| Compound | Symmetry | Functional | Result |
|---|---|---|---|
| C14H11NO2S | P-1 | r2SCAN+rVV10 | field gradient Vzz (N) 7.54 ×10²¹ V/m²; field gradient's asymmetry (N) 0.73; quadrupole coupling size (N) 3.73 MHz; highest NQR line (N) 3.48 MHz; field gradient Vzz (S) 3.78 ×10²¹ V/m²; field gradient's asymmetry (S) 0.22 |
| UNiPbO₆ | P312, no. 149 | r2SCAN+U | field gradient Vzz (Pb) -1.74 ×10²¹ V/m²; field gradient's asymmetry (Pb) 0.00; field gradient Vzz (Ni) -0.88 ×10²¹ V/m²; field gradient's asymmetry (Ni) 0.00; quadrupole coupling size (Ni) 3.43 MHz; highest NQR line (Ni) 1.72 MHz |
| BaSnGe | P3m1 | DFT (r2SCAN) | field gradient Vzz (Ba) 2.45 ×10²¹ V/m²; field gradient's asymmetry (Ba) 0.00; quadrupole coupling size (Ba) 14.0 MHz; highest NQR line (Ba) 6.98 MHz; field gradient Vzz (Sn) -12.7 ×10²¹ V/m²; field gradient's asymmetry (Sn) 0.00 |
| Pd₁₂Mn₃Mg | P4/mmm, no. 123 | DFT (r2SCAN) | field gradient Vzz (Mg) 0.03 ×10²¹ V/m² |
| RbTlNiBr6 | P312 | r2SCAN+U+rVV10 | field gradient Vzz (Ni) 0.29 ×10²¹ V/m²; field gradient's asymmetry (Ni) 0.00; quadrupole coupling size (Ni) 1.15 MHz; highest NQR line (Ni) 0.573 MHz; field gradient Vzz (Br) -25.3 ×10²¹ V/m²; field gradient's asymmetry (Br) 0.75 |
| ZnMo₄Ti₅ | P4/mmm, no. 123 | DFT (r2SCAN) | field gradient Vzz (Zn) -4.07 ×10²¹ V/m²; field gradient's asymmetry (Zn) 0.00; quadrupole coupling size (Zn) 12.0 MHz; highest NQR line (Zn) 3.60 MHz |
| Mn₂La₃N₆ | I4/mmm, no. 139 | DFT (r2SCAN) | field gradient Vzz (Mn) 4.84 ×10²¹ V/m²; field gradient's asymmetry (Mn) 0.00; quadrupole coupling size (Mn) 38.7 MHz; highest NQR line (Mn) 11.6 MHz |
| Pu₂MnK₃Se₆ | C2/m, no. 12 | r2SCAN+rVV10 | field gradient Vzz (Mn) 0.69 ×10²¹ V/m²; field gradient's asymmetry (Mn) 0.27; quadrupole coupling size (Mn) 5.48 MHz; highest NQR line (Mn) 1.62 MHz |
| BiMn₂Y₅ | I4/mcm, no. 140 | DFT (r2SCAN) | field gradient Vzz (Mn) -3.63 ×10²¹ V/m²; field gradient's asymmetry (Mn) 0.25; quadrupole coupling size (Mn) 28.9 MHz; highest NQR line (Mn) 8.57 MHz; field gradient Vzz (Bi) 0.86 ×10²¹ V/m²; field gradient's asymmetry (Bi) 0.00 |
| ThCaK₂F₈ | I-4m2, no. 119 | DFT (r2SCAN) | field gradient Vzz (Ca) -0.134 ×10²¹ V/m²; field gradient's asymmetry (Ca) 0.00; quadrupole coupling size (Ca) 0.132 MHz; highest NQR line (Ca) 0.028 MHz; field gradient Vzz (Th) -3.64 ×10²¹ V/m²; field gradient's asymmetry (Th) 0.00 |
| CaScFe2Si2C | Cm | DFT (r2SCAN) | field gradient Vzz (Ca) -0.18 ×10²¹ V/m²; field gradient's asymmetry (Ca) 0.25; quadrupole coupling size (Ca) 0.179 MHz; highest NQR line (Ca) 0.038 MHz; field gradient Vzz (Sc) 1.23 ×10²¹ V/m²; field gradient's asymmetry (Sc) 0.86 |
| Sn₄AuCu₃La₂ | P-4m2, no. 115 | DFT (r2SCAN) | field gradient Vzz (La) 2.98 ×10²¹ V/m²; field gradient's asymmetry (La) 0.06; quadrupole coupling size (La) 14.9 MHz; highest NQR line (La) 3.18 MHz |
| Cd₂MgTeO₆ | P2₁/c, no. 14 | DFT (r2SCAN) | field gradient Vzz (Mg) 0.52 ×10²¹ V/m²; field gradient's asymmetry (Mg) 0.94; quadrupole coupling size (Mg) 2.52 MHz; highest NQR line (Mg) 0.672 MHz; field gradient Vzz (Cd) -6.30 ×10²¹ V/m²; field gradient's asymmetry (Cd) 0.32 |
| AlZn₂Pd₄La | R-3m, no. 166 | DFT (r2SCAN) | field gradient Vzz (La) -15.5 ×10²¹ V/m²; field gradient's asymmetry (La) 0.00; quadrupole coupling size (La) 77.4 MHz; highest NQR line (La) 16.6 MHz; field gradient Vzz (Zn) 3.56 ×10²¹ V/m²; field gradient's asymmetry (Zn) 0.00 |
| Au₂ScLa₃ | Ibam, no. 72 | DFT (r2SCAN) | field gradient Vzz (Sc) -2.00 ×10²¹ V/m²; field gradient's asymmetry (Sc) 0.28; quadrupole coupling size (Sc) 10.6 MHz; highest NQR line (Sc) 2.26 MHz |
| Ga₂PtMg₃Y₃ | P-62m, no. 189 | DFT (r2SCAN) | field gradient Vzz (Y) -3.92 ×10²¹ V/m²; field gradient's asymmetry (Y) 0.49; field gradient Vzz (Mg) 0.41 ×10²¹ V/m²; field gradient's asymmetry (Mg) 0.01; quadrupole coupling size (Mg) 1.96 MHz; highest NQR line (Mg) 0.588 MHz |
| SrRuGe3 | P63/mmc | DFT (r2SCAN) | field gradient Vzz (Sr) 3.09 ×10²¹ V/m²; field gradient's asymmetry (Sr) 0.00; quadrupole coupling size (Sr) 22.8 MHz; highest NQR line (Sr) 3.80 MHz; field gradient Vzz (Ru) 4.54 ×10²¹ V/m²; field gradient's asymmetry (Ru) 0.00 |
| Rh2InSi | P4/mmm | DFT (r2SCAN) | field gradient Vzz (Rh) -1.15 ×10²¹ V/m²; field gradient's asymmetry (Rh) 0.00; field gradient Vzz (In) -7.24 ×10²¹ V/m²; field gradient's asymmetry (In) 0.00; quadrupole coupling size (In) 135 MHz; highest NQR line (In) 22.5 MHz |
| PdSr₂Si₂ | C2/m, no. 12 | DFT (r2SCAN) | field gradient Vzz (Pd) 14.1 ×10²¹ V/m²; field gradient's asymmetry (Pd) 0.03; quadrupole coupling size (Pd) 226 MHz; highest NQR line (Pd) 67.7 MHz |
| Sc3InGa2 | P4/mmm | DFT (r2SCAN) | field gradient Vzz (In) -12.0 ×10²¹ V/m²; field gradient's asymmetry (In) 0.00; quadrupole coupling size (In) 224 MHz; highest NQR line (In) 37.3 MHz; field gradient Vzz (Ga) -8.57 ×10²¹ V/m²; field gradient's asymmetry (Ga) 0.00 |
| Sr2Mg12Al7 | P-3 | DFT (r2SCAN) | field gradient Vzz (Sr) 3.31 ×10²¹ V/m²; field gradient's asymmetry (Sr) 0.00; quadrupole coupling size (Sr) 24.4 MHz; highest NQR line (Sr) 4.07 MHz |
| BiSnMg₄ | C2/m, no. 12 | DFT (r2SCAN) | field gradient Vzz (Bi) 21.0 ×10²¹ V/m²; field gradient's asymmetry (Bi) 0.31; quadrupole coupling size (Bi) 215 MHz; highest NQR line (Bi) 35.5 MHz |
| VSb2O5 | Pnma | r2SCAN+U | field gradient Vzz (V) 6.96 ×10²¹ V/m²; field gradient's asymmetry (V) 0.13; quadrupole coupling size (V) 8.76 MHz; highest NQR line (V) 1.87 MHz; field gradient Vzz (Sb) -37.3 ×10²¹ V/m²; field gradient's asymmetry (Sb) 0.25 |
| Cu4Zn5Al | C2/m | DFT (r2SCAN) | field gradient Vzz (Al) 3.76 ×10²¹ V/m²; field gradient's asymmetry (Al) 0.16; quadrupole coupling size (Al) 13.3 MHz; highest NQR line (Al) 3.98 MHz |
| PtFe₂ | Fd-3m, no. 227 | DFT (r2SCAN) | field gradient Vzz (Fe) -8.55 ×10²¹ V/m²; field gradient's asymmetry (Fe) 0.00; field gradient Vzz (Pt) 0.00 ×10²¹ V/m² |
| Bi₄As₃Te | Pm, no. 6 | r2SCAN+rVV10 | field gradient Vzz (Te) -12.3 ×10²¹ V/m²; field gradient's asymmetry (Te) 0.61 |
| Bi₅ZnSr₂ | I4mm, no. 107 | r2SCAN+rVV10 | field gradient Vzz (Sr) 1.62 ×10²¹ V/m²; field gradient's asymmetry (Sr) 0.49; quadrupole coupling size (Sr) 11.9 MHz; highest NQR line (Sr) 1.95 MHz; field gradient Vzz (Zn) 5.08 ×10²¹ V/m²; field gradient's asymmetry (Zn) 0.00 |
| RuAlSrO₆ | P312, no. 149 | DFT (r2SCAN) | field gradient Vzz (O) 7.29 ×10²¹ V/m²; field gradient's asymmetry (O) 0.78; quadrupole coupling size (O) 4.51 MHz; highest NQR line (O) 1.24 MHz |
| PdSr₃Ba | P-1, no. 2 | r2SCAN+rVV10 | field gradient Vzz (Ba) -3.71 ×10²¹ V/m²; field gradient's asymmetry (Ba) 0.46; quadrupole coupling size (Ba) 21.2 MHz; highest NQR line (Ba) 11.0 MHz |
| Pt2TiGa | Pmmn | DFT (r2SCAN) | field gradient Vzz (Ti) 0.68 ×10²¹ V/m²; field gradient's asymmetry (Ti) 0.83; quadrupole coupling size (Ti) 4.05 MHz; highest NQR line (Ti) 0.803 MHz; field gradient Vzz (Ga) -2.70 ×10²¹ V/m²; field gradient's asymmetry (Ga) 0.01 |
| CuPd₉Ta₂ | P4/mmm, no. 123 | DFT (r2SCAN) | field gradient Vzz (Ta) -1.31 ×10²¹ V/m²; field gradient's asymmetry (Ta) 0.00; quadrupole coupling size (Ta) 100 MHz; highest NQR line (Ta) 21.5 MHz; field gradient Vzz (Cu) 0.61 ×10²¹ V/m²; field gradient's asymmetry (Cu) 0.00 |
| YLaGe | I4/mmm, no. 139 | DFT (r2SCAN) | field gradient Vzz (Ge) -2.11 ×10²¹ V/m²; field gradient's asymmetry (Ge) 0.00; quadrupole coupling size (Ge) 10.0 MHz; highest NQR line (Ge) 1.67 MHz |